1. MgFeVMoO8 (#10), temperature: 300, grain: 50: Boltzmann equation in PET-OMat, on a structure that the potential relaxed and DFT didn't mean lattice thermal conductivity at 300 K by the Boltzmann equation in a learned potential 5.57 W/(m K), lattice thermal conductivity in its best direction at 300 K by the Boltzmann equation in a learned potential 6.76 W/(m K), lattice thermal conductivity in its worst direction at 300 K by the Boltzmann equation in a learned potential 4.39 W/(m K), ratio of the best direction's lattice thermal conductivity to the worst's at 300 K by the Boltzmann equation in a learned potential 1.54, mean lattice thermal conductivity with one isotope of each element at 300 K by the Boltzmann equation in a learned potential 5.63 W/(m K), mean width of the phonons, as a share of their frequency, at 300 K by the Boltzmann equation in a learned potential 1.87 %
2. TlCuO (P21/c), temperature: 300: Boltzmann equation in PET-MAD, on a structure that the potential relaxed and DFT didn't mean lattice thermal conductivity at 300 K by the Boltzmann equation in a learned potential 0.44 W/(m K), lattice thermal conductivity in its best direction at 300 K by the Boltzmann equation in a learned potential 0.48 W/(m K), lattice thermal conductivity in its worst direction at 300 K by the Boltzmann equation in a learned potential 0.41 W/(m K), ratio of the best direction's lattice thermal conductivity to the worst's at 300 K by the Boltzmann equation in a learned potential 1.17, mean lattice thermal conductivity with one isotope of each element at 300 K by the Boltzmann equation in a learned potential 0.44 W/(m K), mean width of the phonons, as a share of their frequency, at 300 K by the Boltzmann equation in a learned potential 5.11 %
3. HgTe (F-43m), temperature: 300: Boltzmann equation in PET-MAD, on a structure that the potential relaxed and DFT didn't mean lattice thermal conductivity at 300 K by the Boltzmann equation in a learned potential 1.40 W/(m K), lattice thermal conductivity in its best direction at 300 K by the Boltzmann equation in a learned potential 1.40 W/(m K), lattice thermal conductivity in its worst direction at 300 K by the Boltzmann equation in a learned potential 1.40 W/(m K), ratio of the best direction's lattice thermal conductivity to the worst's at 300 K by the Boltzmann equation in a learned potential 1.00, mean lattice thermal conductivity with one isotope of each element at 300 K by the Boltzmann equation in a learned potential 1.41 W/(m K), mean width of the phonons, as a share of their frequency, at 300 K by the Boltzmann equation in a learned potential 6.98 % [experimental value: thermal conductivity = 0.02 W/(cm K)]